Simulation summary

* F₁₀FrY₃ in Fm3̄m, #225: r²SCAN average on-site harmonic force constant for francium 83 N/m, average on-site harmonic force constant for yttrium 245 N/m, average on-site harmonic force constant for fluorine 96 N/m
* F₆NiSc in R3̄, #148: r²SCAN+U average on-site harmonic force constant for nickel 380 N/m, average on-site harmonic force constant for scandium 276 N/m, average on-site harmonic force constant for fluorine 123 N/m
* ordered Hg₀.₅Cd₀.₅S in P4̄m2, #115: r²SCAN+rVV10 average on-site harmonic force constant for mercury 69 N/m, average on-site harmonic force constant for cadmium 96 N/m, average on-site harmonic force constant for sulfur 122 N/m
* Cs₂Ge₃O₉Ti in P6₃/m, #176: r²SCAN average on-site harmonic force constant for cesium 42 N/m, average on-site harmonic force constant for titanium 319 N/m, average on-site harmonic force constant for germanium 577 N/m, average on-site harmonic force constant for oxygen 255 N/m
* LiMgVO4 in Cmcm: r²SCAN average on-site harmonic force constant for lithium 65 N/m, average on-site harmonic force constant for magnesium 142 N/m, average on-site harmonic force constant for vanadium 828 N/m, average on-site harmonic force constant for oxygen 253 N/m
* ordered Mg₀.₅Hg₀.₅Se in P3m1, #156: r²SCAN+rVV10 average on-site harmonic force constant for magnesium 93 N/m, average on-site harmonic force constant for mercury 72 N/m, average on-site harmonic force constant for selenium 109 N/m
* AgAuGa₂Te₄ in I4̄, #82: r²SCAN+rVV10 average on-site harmonic force constant for silver 57 N/m, average on-site harmonic force constant for gold 50 N/m, average on-site harmonic force constant for gallium 121 N/m, average on-site harmonic force constant for tellurium 124 N/m
* ordered W₀.₇₅Mo₀.₂₅ in Immm, #71: r²SCAN average on-site harmonic force constant for tungsten 286 N/m, average on-site harmonic force constant for molybdenum 280 N/m
* zinc cyanamide (ZnCN₂) in I4̄2d, #122: r²SCAN average on-site harmonic force constant for zinc 164 N/m, average on-site harmonic force constant for carbon 898 N/m, average on-site harmonic force constant for nitrogen 537 N/m
* half-Heusler CoSnV: r²SCAN average on-site harmonic force constant for vanadium 164 N/m, average on-site harmonic force constant for cobalt 211 N/m, average on-site harmonic force constant for tin 217 N/m
* Cs₂Te₅ in Cmcm, #63: r²SCAN+rVV10 average on-site harmonic force constant for cesium 26 N/m, average on-site harmonic force constant for tellurium 66 N/m
* lithium chlorosulfonate (LiSO₃Cl) in C2/m, #12: r²SCAN+rVV10 average on-site harmonic force constant for lithium 68 N/m, average on-site harmonic force constant for sulfur 1194 N/m, average on-site harmonic force constant for chlorine 110 N/m, average on-site harmonic force constant for oxygen 404 N/m
* ScNiGa2 in Cmcm: r²SCAN average on-site harmonic force constant for scandium 106 N/m, average on-site harmonic force constant for nickel 133 N/m, average on-site harmonic force constant for gallium 126 N/m
* Cu4In3AlSe8 in P1: r²SCAN average on-site harmonic force constant for copper 58 N/m, average on-site harmonic force constant for indium 134 N/m, average on-site harmonic force constant for aluminum 157 N/m, average on-site harmonic force constant for selenium 133 N/m
* Bi2Al4O9 in Pbam: r²SCAN average on-site harmonic force constant for bismuth 258 N/m, average on-site harmonic force constant for aluminum 371 N/m, average on-site harmonic force constant for oxygen 257 N/m
* erbium selenite (Er₂(SeO₃)₃) in P1̄, #2: r²SCAN average on-site harmonic force constant for erbium 222 N/m, average on-site harmonic force constant for selenium 572 N/m, average on-site harmonic force constant for oxygen 237 N/m
* Mn₂O₁₄P₄Sr in P1̄, #2: r²SCAN+U average on-site harmonic force constant for strontium 97 N/m, average on-site harmonic force constant for manganese 346 N/m, average on-site harmonic force constant for phosphorus 997 N/m, average on-site harmonic force constant for oxygen 363 N/m
* CaO₄V₂ in P2₁/c, #14: r²SCAN+U average on-site harmonic force constant for calcium 152 N/m, average on-site harmonic force constant for vanadium 299 N/m, average on-site harmonic force constant for oxygen 198 N/m
* alpha-zirconium fluoride: r²SCAN average on-site harmonic force constant for zirconium 419 N/m, average on-site harmonic force constant for fluorine 137 N/m
* F₆InTi in P1̄, #2: r²SCAN+U average on-site harmonic force constant for indium 338 N/m, average on-site harmonic force constant for titanium 357 N/m, average on-site harmonic force constant for fluorine 118 N/m
* HfMoO4 in C2/m: r²SCAN+U average on-site harmonic force constant for hafnium 325 N/m, average on-site harmonic force constant for molybdenum 416 N/m, average on-site harmonic force constant for oxygen 214 N/m
* MgV2O6 in C2/c: r²SCAN average on-site harmonic force constant for magnesium 132 N/m, average on-site harmonic force constant for vanadium 780 N/m, average on-site harmonic force constant for oxygen 265 N/m
* CCs₃O₈V in Cm, #8: r²SCAN average on-site harmonic force constant for cesium 36 N/m, average on-site harmonic force constant for vanadium 699 N/m, average on-site harmonic force constant for carbon 882 N/m, average on-site harmonic force constant for oxygen 294 N/m
* ordered SiSe₁.₅S₀.₅ in Cm, #8: r²SCAN+rVV10 average on-site harmonic force constant for silicon 273 N/m, average on-site harmonic force constant for selenium 151 N/m, average on-site harmonic force constant for sulfur 173 N/m